Task: estimate the r2SCAN result for La₂Pt₄AgSn₃ (P4̄m2).
Answer: mean ε2 over 800–2500 nm (interband only, no Drude term) 31

Q: What does r2SCAN+rVV10 give for ZnNb₄Te₈ (F4̄3m)?
A: The distance to the convex hull is 20 meV/atom, the cohesive energy (E_coh) is 4.28 eV/atom, the crystal density is 6.91 g/cm3 and the E_form (SOC) is -0.523 eV/atom.

Task: estimate the r2SCAN result for CsPO2S (P21/c).
Answer: average volume of cesium atoms by Bader partitioning 38.8 Å3, average volume of phosphorus atoms by Bader partitioning 4.7 Å3, average volume of oxygen atoms by Bader partitioning 17.8 Å3 and average volume of sulfur atoms by Bader partitioning 38.2 Å3

Task: estimate the r2SCAN+rVV10 result for C₈H₆Cl₂CuN₂ (C2/m).
Answer: B_0 23 GPa

Q: What does r2SCAN with HSE06 band edges give for lithium at the cadmium position (LiCd) in Cd₄ZnS₅ (R3m) (Wyckoff position 3a at (0, 0, 0.2), chemical potentials most favourable to the defect) (remark: further charges may be stable)?
A: The formation energy E_f of the defect with charge -1 for a Fermi level at the top of the valence band is 1.40 eV.

Q: What does r2SCAN+rVV10 give for RbAuI6 (P-1)?
A: The V_zz at the Rb nucleus is -2.95 ×10²¹ V/m², the η of the EFG at Rb is 0.51, the Rb quadrupolar coupling constant C_Q (absolute value) is 9.53 MHz and the max. NQR freq. (Rb) is 4.97 MHz.

Task: estimate the r2SCAN+rVV10 result for Ag₂HgSnTe₂S₂ (C2).
Answer: E_f -0.20 eV/atom

Task: estimate the r2SCAN+rVV10 result for RbRhNpS₃ (P2₁/m).
Answer: absolute local spin moment on Rh including SOC 0.24 μ_B and absolute local spin moment on Np including SOC 2.97 μ_B

Task: estimate the r2SCAN result for Zr₆Ru₅Zn (Immm).
Answer: Im ε_inter at ħω = 0.5 eV 56, Im ε_inter at ħω = 0.75 eV 40, Im ε_inter at ħω = 1 eV 37, Im ε_inter at ħω = 1.25 eV 37, Im ε_inter at ħω = 1.5 eV 27 and Im ε_inter at ħω = 2 eV 22

Task: estimate the r2SCAN result for Pd₆AuIn (P6̄m2).
Answer: lightness (L*) 81, CIE 1976 a* coordinate 1, CIELAB yellow-blue coordinate b* 6 and CIELAB chroma C* 6

Task: estimate the r2SCAN result for V2CrRh9 (P4/mmm).
Answer: 3d-projected electron count per V site in the occupied bands 3.7, barycentre of the filled part of the V 3d band referenced to the Fermi energy -2.37 eV, 3d-projected electron count per Cr site in the occupied bands 4.9, barycentre of the filled part of the Cr 3d band referenced to the Fermi energy -2.17 eV, 4d-projected electron count per Rh site in the occupied bands 8.2 and barycentre of the filled part of the Rh 4d band referenced to the Fermi energy -3.13 eV

Task: estimate the r2SCAN result for HgZn2Se3 (Imm2).
Answer: volume per atom 24.8 Å3/atom

Task: estimate the r2SCAN+D3(BJ)-ATM result for Li₆NO₅I (F4̄3m) (remark: doubtful).
Answer: harmonic average of the effective mass of holes over crystal directions 2.924 m₀

Q: What does r2SCAN give for Co₄Al₁₃ (C2/m)?
A: The minimum Co–Al interatomic distance is 2.37 angstrom and the nearest-neighbour Al–Al distance is 2.53 angstrom.

Task: estimate the HSEsol result for Be₈Si₈Sb₁₅P (C2).
Answer: crystal density 4.80 g/cm3 and decomposition energy ΔE_d (compound minus competing phases) 40 meV/atom

Task: estimate the r2SCAN+rVV10 with HSE06 band edges result for a sulfur antisite on the tungsten site (SW) in WMoS₄ (Amm2).
Answer: acceptor ionization energy (0/−) 0.71 eV, E_c − ε(0/−) 0.82 eV, ε(−/2−) − E_v 1.30 eV and E_c − ε(−/2−) 0.23 eV

Q: What does r2SCAN give for Hf₃CN₂ (Immm) (fixed Ti₃CN₂ cell)?
A: The electronic density of states near the Fermi level (within about 0.2 eV) is 0.208 states/eV per atom, the isotropically averaged Drude plasma energy is 8.365 eV and the directionally averaged resistivity–mean free path product is 8.006 10⁻¹⁶ Ω m².

Task: estimate the r2SCAN result for Mg₃TiO₃N (P4/mmm).
Answer: lowest of the three principal plasma energies 0.07 eV, ratio of the two largest principal plasma energies (smaller/larger) 1, fraction of incident solar radiation absorbed by a flat surface 60 %, −ε_1/ε_2 at 555 nm 0.00 and R(555 nm) 6 %

Task: estimate the PBEsol result for BiZnAsO (R3̄m).
Answer: crystal density 8.257 g/cm3, average nearest-neighbor distance ⟨d_NN⟩ 2.387 angstrom, lattice parameter a 4.028 angstrom, c lattice constant 31.36 angstrom and mean distance d_avg of the 4 nearest atoms from the Bi site 2.386 angstrom

Task: estimate the r2SCAN result for Sr₂Hf₇O₁₆ (R3̄).
Answer: V_zz at the Sr nucleus -3.41 ×10²¹ V/m², η of the EFG at Sr 0.00, Sr quadrupolar coupling constant C_Q (absolute value) 25.2 MHz and max. NQR freq. (Sr) 4.20 MHz

Task: estimate the N12 result for IrCo6Pt5 (Cmmm).
Answer: electronic density of states near the Fermi level (within about 0.4 eV) 1.335 states/eV per atom, spin polarisation near the Fermi level -41.99 % and largest local magnetic moment (spin contribution) 1.750 μ_B

Task: estimate the r2SCAN+rVV10 result for triclinic Ca₂V₂O₇ (101) covered by cubic In₂O₃ (100).
Answer: closest atomic contact across the interface 2.04 angstrom

Q: What does r2SCAN give for LaRh6Ge4 (P-6m2)?
A: The 5d-projected electron count per La site in the occupied bands is 2.1, the barycentre of the filled part of the La 5d band referenced to the Fermi energy is -3.00 eV, the 4f-projected electron count per La site in the occupied bands is 0.2, the barycentre of the filled part of the La 4f band referenced to the Fermi energy is -1.91 eV, the 4d-projected electron count per Rh site in the occupied bands is 8.4 and the barycentre of the filled part of the Rh 4d band referenced to the Fermi energy is -2.63 eV.

Task: estimate the r2SCAN+rVV10 result for C₁₂H₆KN₄O₂S(101̄) (P2₁/m) (H-terminated, with H, C, half a plane of H, C, H, C, CH and N beneath).
Answer: surface energy γ 0.13 J/m^2

Task: estimate the r2SCAN+rVV10 result for BaCaMgSbAs (Cmc2₁) (at 300 kelvin).
Answer: κ_lat (a axis) 2.4 W/mK, κ_L along b 1.6 W/mK and lattice thermal conductivity κ_l in the c direction 2.3 W/mK

Q: What does r2SCAN give for SrPd3O6 (Cmmm)?
A: The stiffness matrix element C11 is 356 GPa, the stiffness matrix element C12 is 166 GPa, the stiffness matrix element C13 is 93.9 GPa, the stiffness matrix element C22 is 299 GPa, the stiffness matrix element C23 is 117 GPa and the stiffness matrix element C33 is 236 GPa.

Q: What does r2SCAN+rVV10 give for Na₂Yb₂Th₅ (P3̄m1)?
A: The crystal density is 8.73 g/cm3, the decomposition energy ΔE_d (compound minus competing phases) is 63 meV/atom, the cohesive energy (E_coh) is 4.22 eV/atom and the Fermi-level density of states is 1.17 per eV per atom.

Task: estimate the r2SCAN result for NiPd₃S₄ (P4₂/m) (at 600 kelvin).
Answer: lattice heat conductivity 9.6 W/mK, isotopically pure lattice thermal conductivity 9.9 W/mK, lattice thermal conductivity κ_L for 100 nm grains 5.6 W/mK, lattice thermal diffusivity 4.0 mm²/s, heat capacity at constant volume (C_v) 2.39 MJ/(m³ K) and heat-capacity-weighted phonon–phonon linewidth in per cent of frequency 0.95

Q: What does r2SCAN give for KV₄O₁₀(010) (Cmcm) (terminated by 2 O, with 2 V and 2 O beneath)?
A: The work function φ is 5.91 eV.

Q: What does r2SCAN give for HfNb₅C₄(201̄) (C2/m) (terminated by half a plane of Nb, with Nb and 2 C beneath)?
A: The shift of the outer Nb atoms toward the vacuum, relative to the slab midplane is -0.26 angstrom.

Task: estimate the rev-vdW-DF2 result for KLiTe (P4/nmm).
Answer: E_f -1.11 eV/atom

Q: What does r2SCAN+U give for NaUO₃(001) (Pnma) (terminated by 2 O, with O beneath, from the bulk band edges)?
A: The E_vac − E_CBM is 2.47 eV.